Simulation summary

formula, space group, method, result
ordered Zr0.5Hf0.5O2, No. 115, PBE, volume of the conventional unit cell 68.37 Å³; number of atoms in the cell 6; volume per atom 11.40 Å³
HgSeSnTe, No. 123, PBEsol, conventional cell volume 107.5 Å³; number of atoms in the cell 4; volume per atom 26.88 Å³
ordered In0.75Ga0.25N, No. 166, PBEsol, cell volume V (hexagonal axes) 282.2 Å³; number of atoms in the cell 24
As3Mg2Ni10P, No. 5, r2SCAN, unit-cell volume (32 atoms) 412.6 Å³
Zr4Se3S5, Cm, HSE06+D3(BJ), unit-cell volume 543.3 Å³; number of formula units Z 2; volume per atom 22.64 Å³
Ta8InTe, P4/nmm, r2SCAN+rVV10, volume of the conventional unit cell 385.2 Å³; number of formula units Z 2; volume per atom 19.26 Å³
AlGaI6Sn, No. 146, PBEsol+D3(BJ), "unit cell volume (hexagonal axes, Z = 3) 956.9 Å³; volume per atom 35.44 Å³"
Fe3GeSn2, No. 191, PBEsol, cell volume (Z = 2) 189.5 Å³; volume per atom 15.79 Å³
CoPtSi4, No. 123, LDA, volume of the unit cell 83.52 Å³; number of atoms in the cell 6
MoTa6W5, No. 71, PBEsol, unit-cell volume 395.5 Å³; number of atoms in the cell 24
CaN4Th4, No. 87, r2SCAN, unit cell volume (Z = 2) 345.6 Å³
Ga4IrRu2, No. 139, r2SCAN, cell volume 209.6 Å³; number of atoms in the cell 14; volume per atom 14.97 Å³